DFT results

L21 SnNbNi$_{2}$ | PBE0 | E$_{f}$ -0.30 eV atom⁻¹
ZnGdCsSe$_{3}$ (Cmcm) | r²SCAN+rVV10 | calculated logarithmic volume derivative of the minimum direct bandgap -0.03 eV | fractional change in magnetic moment per fractional change in volume 0.01 | bulk modulus under hydrostatic loading 27.0 GPa
ordered Mg$_{0.2}$Hg$_{0.8}$S$_{0.8}$Te$_{0.2}$ (I-4m2) | TASK | calculated minimum vertical band gap 0.372 eV
MoAgRbS$_{4}$ (I-4), (100) surface | r²SCAN+rVV10 | surface ionization potential (IP) 5.92 eV
B2 ZnAu | DFT-r2SCAN | L* 85 | a* (CIELAB colour) 2 | b* (CIELAB color) 0.00 | C* (CIELAB color) 2
AuRb$_{3}$Ge$_{4}$ (Pmmn), In$_{\mathrm{Ge}}$ defect, Wyckoff position 4e (0.25, 0.64, 0.17), at the chemical potential limit most favorable to the defect | r²SCAN with HSE06 band edges | formation energy E$_{f}$ of the defect with charge -1 for a Fermi level at the top of the valence band 1.23 eV
ZrSeS/MgAl$_{2}$Se$_{4}$ vdW heterojunction | HSE06 with r²SCAN's spin-orbit shift (remark: unreliable, as it has next to no gap) | calculated bandgap of MgAl$_{2}$Se$_{4}$ 2.10 eV | calculated bandgap of ZrSeS 1.38 eV
Cr2AlB2 (Cmmm) | DFT-r2SCAN | E$_{hull}$ 0.0 meV atom⁻¹ | crystal binding energy relative to isolated atoms 4.98 eV atom⁻¹ | density 5.40 g/cm3
AlZrPt$_{2}$ (P6$_{3}$/mmc) | DFT-r2SCAN | g(E$_{F}$) 0.57 per eV per atom
ordered Sr$_{0.5}$Ca$_{0.5}$Se (P4/nmm), Mn$_{\mathrm{Ca}}$ defect | r²SCAN+rVV10 with HSE06 band edges | ZPL energy for electron capture by the +1 charge state 2.69 eV
ScBiO$_{3}$ (R3c), self-localized electron | DFT-r2SCAN | polaron binding energy 0.46 eV | level depth from the CBM (E$_{CBM}$ − E) 2.19 eV | energy cost of the lattice distortion 1.73 eV | migration barrier 0.46 eV
AgCu2AsTe4 (I-42m) | r²SCAN+rVV10 | linear strain along a (%) per 1% increase in volume 0.30 | percent c-axis strain at 1% volumetric strain 0.40
ordered Hf$_{0.5}$Zr$_{0.5}$O$_{2}$ (Pc), O$_{\mathrm{i}}$ defect, modeled as an ordered alloy | DFT-r2SCAN | transition level ε(0/-2) measured from the VBM 1.47 eV
NiZrSi$_{3}$ (Cmmm) | DFT-PBEsol | N(E) within ~0.2 eV of E$_{F}$ 0.211 states/eV per atom | Voigt–Reuss–Hill shear modulus 98.38 GPa | isotropic Young's modulus in the Voigt–Reuss–Hill (VRH) scheme 244.6 GPa | VRH Poisson's ratio 0.243 | polycrystalline longitudinal elastic wave velocity v$_{l}$ 7.416 km s⁻¹ | transverse sound velocity v$_{t}$ of the polycrystalline aggregate 4.321 km s⁻¹
Mo$_{2}$Ba$_{3}$As$_{4}$ (Cmmm) | DFT-r2SCAN | volume 29.4 Å3/atom
Fe$_{17}$Sm$_{2}$H$_{3}$ (R-3m) | DFT-r2SCAN | total moment (4f moments not included) 43.04 μB per formula unit | non-4f contribution to the magnetisation 1.86 T | percent spin polarization at the Fermi level excluding 4f moments -43
FeTaSi (Pnma) | r²SCAN+rVV10 | density 10.84 g/cm3 | energy above the convex hull of competing phases -64 meV atom⁻¹ | crystal binding energy relative to isolated atoms 6.57 eV atom⁻¹ | electronic DOS g(E$_{F}$) 0.57 per eV per atom
Ge$_{0.125}$Si$_{0.875}$/Sn$_{0.0625}$Si$_{0.9375}$ heterojunction, pseudomorphic on Si(001) | HSE06 + SOC | ΔE$_{c}$ (Sn0.0625Si0.9375 relative to Ge0.125Si0.875) -0.053 eV | ΔE$_{v}$ (Ge0.125Si0.875 relative to Sn0.0625Si0.9375) -0.124 eV | calculated bandgap of Ge0.125Si0.875 1.022 eV | calculated bandgap of Sn0.0625Si0.9375 0.846 eV
RbCs$_{2}$As (P6$_{3}$/mmc) | r²SCAN+rVV10 | root-mean-square displacement of Cs along one axis at 0 K 0.057 Å | root-mean-square displacement of Rb along one axis at 0 K 0.066 Å | root-mean-square displacement of As along one axis at 0 K 0.057 Å
Ir$_{2}$S$_{3}$ (Pbcn), (001) surface, half a layer of S termination above S and Ir | DFT-r2SCAN | vacuum work function 5.67 eV
LaP$_{3}$O$_{9}$ (Cc) | DFT-r2SCAN | spontaneous polarization P$_{s}$ 1.7 μC/cm2 | switching energy barrier ΔE (upper limit) 5.6 meV atom⁻¹ | upper limit on the depth of the polar energy well 4.5 meV atom⁻¹ | ideal polarisation reversal field (upper limit) 80.9 MV/cm | E$_{nonpolar}$ − E$_{polar}$ 4.5 meV atom⁻¹
VTa$_{2}$ (I4/mmm) | DFT-r2SCAN | volume 16.5 Å3/atom
Na$_{3}$AlS$_{3}$O$_{12}$ (R-3) | DFT-r2SCAN | E$_{hull}$ 0.0 meV atom⁻¹ | crystal binding energy relative to isolated atoms 4.62 eV atom⁻¹ | density 2.81 g/cm3
MgLaB$_{3}$O$_{7}$ (Cmme), (110) surface, half a layer of BO termination above O, from the bulk band edges | DFT-HSE06 | surface ionization potential (IP) 8.89 eV
chalcopyrite SnZnAs$_{2}$ (I-42d) | DFT-HSE06 | calculated largest E$_{g}$ near the Fermi energy 0.695 eV | calculated energy gap between occupied and unoccupied states 0.695 eV [measured: band gap 0.73 eV (chalcopyrite, at Γ)]
In$_{3}$Zr$_{5}$ (Cmmm) | DFT-PBEsol | bulk elastic modulus 101 GPa
NaP$_{3}$O$_{8}$ (C2/m) | DFT-r2SCAN | density 3.094 g/cm3 | nearest-neighbor distance averaged over all atoms 1.607 Å | cell length a 7.518 Å | unit-cell edge length b 4.862 Å | c lattice constant 7.170 Å | conventional-cell β 92.57 degrees
coulsellite (AlMg$_{3}$CaNa$_{3}$F$_{14}$), for T = 300 K | DFT-r2SCAN | third-order force as a percentage of the second-order force for classical thermal displacements 18 | 4ph percentage of the scattering rate of heat-carrying modes 28 | percent of lattice heat conduction due to interband phonon tunneling 40
2H-NiBaO3 | r²SCAN+U | size of the Ni NMR quadrupolar coupling C$_{Q}$ 5.83 MHz | highest nuclear quadrupole resonance frequency of nickel 2.92 MHz | O-site V$_{zz}$ -13.4 ×10²¹ V/m² | EFG asymmetry (O) 0.06 | size of the O NMR quadrupolar coupling C$_{Q}$ 8.30 MHz | highest nuclear quadrupole resonance frequency of oxygen 2.49 MHz
BeSiSb$_{2}$ (I-42d) | DFT-PBEsol (remark: doubtful) | average high-frequency dielectric constant 13.78 | n$_{∞}$ (orientational average) 3.712
TiRb$_{2}$P$_{2}$ (Ibam) | r²SCAN+rVV10 | calculated energy band gap 0.64 eV
bikitaite (LiAlSi$_{2}$O$_{6}$·H$_{2}$O) (P1) | DFT-r2SCAN | refractive index for light polarized at θ = 54° from z and φ = 92° from x 1.510 | refractive index for light polarized at θ = 36° from z and φ = −85° from x 1.520 | refractive index for light polarized at θ = 89° from z and φ = −177° from x 1.526